When Ni3Sn2Se2 (R-3m) is calculated with r2SCAN meta-GGA, the field gradient Vzz (Ni) is 1.30 ×10²¹ V/m², the field gradient's asymmetry (Ni) is 0.19, the quadrupole coupling size (Ni) is 5.08 MHz, the highest NQR line (Ni) is 2.56 MHz, the field gradient Vzz (Se) is -0.38 ×10²¹ V/m² and the field gradient's asymmetry (Se) is 0.00.
When the sulfur vacancy in Sb2AsS2 (C2/m) (site 4i at 0.4 0 0.07, in the growth that favours it most) is calculated with r2SCAN+rVV10 with HSE06 band edges, the formation energy with Fermi level in mid gap is 0.88 eV.
We ran r2SCAN+D4 on Zr5As2Te4 (R-3m) and found that its bulk modulus is 54 GPa.
We ran r2SCAN meta-GGA on non-crystalline silicon lanthanum oxide (La/(Si+La) = 0.12) (remark: a learned potential made the glass) and found that its static dielectric constant is 6.304.
When a germanium-on-yttrium substitution in non-crystalline YO (atomic ratio Y:O = 40:60) (mean over sites) is calculated with HSE06 hybrid DFT (remark: this method failed its lab check; a learned potential made the glass), the transition level above valence band (+1/0) is 3.90 eV, the transition level below conduction band (+1/0) is 1.26 eV, the transition level above valence band (0/-1) is 2.26 eV, the transition level below conduction band (0/-1) is 2.90 eV, the transition level above valence band (+1/-1) is 3.08 eV and the transition level below conduction band (+1/-1) is 2.08 eV.
When electrons as charge carriers in Ba2SnS4 (P2_1/c) is calculated with HSE06+SOC, the Seebeck coefficient at 600 K (doping 1e+18 per cm³) is -490 μV/K, the Seebeck coefficient at 600 K (doping 1e+19 per cm³) is -295 μV/K, the Seebeck coefficient at 600 K (doping 1e+20 per cm³) is -127 μV/K and the Seebeck coefficient at 600 K (doping 1e+21 per cm³) is -46 μV/K.
We ran r2SCAN meta-GGA on Sr2Rh3Cu (R-3m) and found that its log moment slope with log volume is 2.51 and its hydrostatic bulk modulus is 99.7 GPa.
We ran HSE06 hybrid DFT on a statistically disordered mixed crystal of ZnxMg1−xGeAs2 (x = 0.625) (I-42d) and found that its theoretical band gap with spin-orbit coupling is 1.10 eV and its theoretical gap bowing is 0.22 eV.
When KFe2VCl8 (P-1) is calculated with r2SCAN+U+rVV10 shifted to the HSE06 gap, the refractive index at 589 nm (at 39° from a) is 1.84, the refractive index at 589 nm (at 36° from c) is 1.87 and the refractive index at 589 nm (at 36° from b) is 1.94.
When SrSb2S4 (Cc) is calculated with r2SCAN meta-GGA, the r2SCAN gap without the coupling is 1.88 eV.
We ran r2SCAN meta-GGA on W2FeRh9 (P4/mmm) and found that its net magnetic moment is 0.00 μB/atom.
When a ScRh/c-BN(001) stack is calculated with r2SCAN meta-GGA, the interface energy is 3.03 J/m².
We ran r2SCAN+rVV10 on Bi2Te2S (R3m) and found that its rms displacement along one axis at 298 K (Bi) is 0.118 Å, its rms displacement along one axis at 298 K (Te) is 0.106 Å and its rms displacement along one axis at 298 K (S) is 0.113 Å.
When BaCuAmSe3 (Cmcm) is calculated with r2SCAN+rVV10, the states at the Fermi level per eV per atom of its element (Ba 5d) is 0.060, the states at the Fermi level per eV per atom of its element (Cu 3d) is 0.12, the states at the Fermi level per eV per atom of its element (Am 6d) is 0.068, the states at the Fermi level per eV per atom of its element (Am 5f) is 1.84 and the states at the Fermi level per eV per atom of its element (Se 4p) is 0.20.
We ran r2SCAN+SOC on holes in CaP3 (P-1) (remark: The undoped crystal's own electrons and holes change the coefficient by 10 μV/K or more up to 10¹⁹ per cm³ at 300 K, up to 10²⁰ at 600 K and up to 10²⁰ at 900 K, and the second set's often at heavier doping and lower temperature too. Those values, of which some even have their sign reversed, hang on the gap, and on giving electrons and holes the same relaxation time. r2SCAN usually makes a gap too narrow. HSE06 gives these bands a gap of 0.33 eV) and found that its Seebeck coefficient at 300 K (doping 1e+18 per cm³) is 35 μV/K, its Seebeck coefficient at 300 K (doping 1e+19 per cm³) is 151 μV/K, its Seebeck coefficient at 300 K (doping 1e+20 per cm³) is 90 μV/K and its Seebeck coefficient at 300 K (doping 1e+21 per cm³) is 29 μV/K.
We ran HSE06+SOC on ordered GeTe0.5Se0.5 (Pm) and found that its mean electron effective mass is 0.20 m_e.
We ran Boltzmann transport at a constant relaxation time (r2SCAN's bands fitted to HSE06's, with spin-orbit coupling) on cubic RuTe2 (temperature: 600, bands: hse06, doping: 21) and found that its peak power factor with holes at 600 K for 10 fs is 59.7 μW/(cm K²), its peak power factor with holes at 600 K for 10 fs along the best axis is 59.7 μW/(cm K²) and its ratio of the best axis's peak power factor with holes at 600 K to the worst axis's at that doping is 1.0.
We ran r2SCAN+rVV10 on Co2FeAl(111) (Fm-3m) on a W(111) (Pm-3n) substrate and found that its work of separation is 6.34 J/m², its shortest distance across is 2.42 Å and its contact potential is -0.229 eV.
We ran r2SCAN meta-GGA on Nb6GaC4 (Cmcm) and found that its elastic constant (C44) is 105 GPa, its elastic constant (C55) is 156 GPa and its elastic constant (C66) is 198 GPa.
When wolframite-type ScNbO4 (P2/c) is calculated with r2SCAN meta-GGA, the density is 4.80 g/cm³, the energy above competing phases is -54 meV/atom and the cohesive energy is 7.00 eV/atom.
When ordered ZnS0.25Te0.75 (R3m) is calculated with r2SCAN meta-GGA, the lowest optical phonon at the zone centre (negative if imaginary) is 36.42 cm⁻¹.
When BiVO3 (P2_1/c) is calculated with r2SCAN+U, the density is 8.51 g/cm³ and the energy above competing phases is 57 meV/atom.
We ran DD-RSH-CAM with spin-orbit coupling on wurtzite-stannite Cu2CdSiSe4 and found that its theoretical excess of the least direct gap over the band gap by DD-RSH-CAM is 0.00 eV.
When BaCuSi2 (Pmmn) is calculated with r2SCAN meta-GGA, the absorption of a small sphere in water (400 to 700 nm) is 10 μm²/μm³ and the absorption of a small sphere in water (700 to 1350 nm) is 5.7 μm²/μm³.